[r2SCAN] La3CuNi2O9 (P-3c1): volume of the conventional unit cell (Z = 2) = 338.4 Å³
[HSE06] NaLa2TaO6 (P21/c): volume of the conventional unit cell = 278.3 Å³, number of formula units Z = 2
[r2SCAN] monoclinic Na4Cu5O10 (#12): volume of the conventional unit cell = 454.9 Å³, number of formula units Z = 2, volume per atom = 11.97 Å³
[HSE06] orthorhombic Ag2PdPtS4 (#55): volume of the conventional unit cell (Z = 2) = 312.0 Å³, volume per atom = 19.50 Å³
[r2SCAN] tetragonal Ba2Sr4AlSiO9F (#82): volume of the conventional unit cell = 535.0 Å³, number of formula units Z = 2
[PET-OMat-S (machine-learned potential)] tetragonal CrPt5As (#123): volume of the conventional unit cell (Z = 1) = 112.3 Å³
[GFN1-xTB (tight binding)] cooperite (PtS) (remark: doubtful: it relaxed to a cell whose proportions differ from the given one's by over 8%): volume of the conventional unit cell (4 atoms) = 74.51 Å³, volume per atom = 18.63 Å³
[SCAN] hexagonal NbAu2 (#191): volume of the conventional unit cell (3 atoms) = 51.00 Å³
[HSE06] L12 TaIr3 (#221): volume of the conventional unit cell (4 atoms) = 58.60 Å³
[r2SCAN] orthorhombic HoSc3Se (#63): volume of the conventional unit cell = 468.8 Å³, number of atoms in the cell = 20, volume per atom = 23.44 Å³
[rVV10] monoclinic Hf2PtSe3STe2 (#8): volume of the conventional unit cell (18 atoms) = 466.9 Å³
[PET-OMat-S (machine-learned potential)] monoclinic In2BNSb2 (#8): volume of the conventional unit cell = 270.0 Å³, number of formula units Z = 2, volume per atom = 22.50 Å³
[GFN1-xTB (tight binding)] tetragonal CuBr2 (#123): volume of the conventional unit cell = 87.09 Å³, number of atoms in the cell = 3, volume per atom = 29.03 Å³
[r²SCAN+rVV10] monoclinic C14H12O6S3 (#15): volume of the conventional unit cell = 1450 Å³, number of formula units Z = 4, volume per atom = 10.36 Å³
[PET-OMat-S (machine-learned potential)] NbAl (P-6m2): volume of the conventional unit cell (Z = 1) = 34.93 Å³
[LDA] rhombohedral YHg (#166): volume of the conventional unit cell (hexagonal axes) = 154.7 Å³, number of formula units Z = 3, volume per atom = 25.78 Å³
[r2SCAN] cubic ordered CdTe0.25S0.75 (#215): volume of the conventional unit cell = 221.6 Å³, number of atoms in the cell = 8, volume per atom = 27.70 Å³
[r2SCAN] orthorhombic W4Ru2CoCu (#38): volume of the conventional unit cell (Z = 2) = 226.0 Å³
[r2SCAN] monoclinic GaH2P3O10 (#14): volume of the conventional unit cell (64 atoms) = 725.1 Å³, volume per atom = 11.33 Å³
[PBE] orthorhombic LiMn2FeF8 (#71): volume of the conventional unit cell = 293.8 Å³, number of atoms in the cell = 24
[r2SCAN] hexagonal CaYAl (#194): volume of the conventional unit cell = 329.6 Å³, number of formula units Z = 4
[r2SCAN] Li2Mn2GaTe5 (C2): volume of the conventional unit cell (Z = 2) = 611.4 Å³
[r2SCAN] Tl2Pb2O3 (P21/c): volume of the conventional unit cell = 619.6 Å³, number of formula units Z = 4
[r²SCAN+rVV10] orthorhombic KGd2CuSe4 (#63): volume of the conventional unit cell (32 atoms) = 823.0 Å³
[MS2] monoclinic YTa3O9 (#11): volume of the conventional unit cell = 302.4 Å³, number of atoms in the cell = 26
[SCAN] FeB (P-6m2): volume of the conventional unit cell (Z = 1) = 15.95 Å³
[r²SCAN+rVV10] monoclinic CuSe2Cl (#14): volume of the conventional unit cell (16 atoms) = 372.3 Å³, volume per atom = 23.27 Å³
[HSE06+D3] rhombohedral LaFAt2 (#160): volume of the conventional unit cell (hexagonal axes) = 401.4 Å³, number of formula units Z = 3, volume per atom = 33.45 Å³
[PBE] hexagonal CaIn2P2 (#194): volume of the conventional unit cell (10 atoms) = 252.9 Å³, volume per atom = 25.29 Å³
[HSE06+D3] trigonal ZnGa4Se5 (#156): volume of the conventional unit cell (Z = 1) = 232.7 Å³
[AM05] Zr3Ti6CN2 (C2/m): volume of the conventional unit cell = 360.4 Å³, number of formula units Z = 2, volume per atom = 15.02 Å³
[PBEsol] rhombohedral MgZnTe2 (#160): volume of the conventional unit cell (hexagonal axes) = 366.9 Å³, number of formula units Z = 3, volume per atom = 30.57 Å³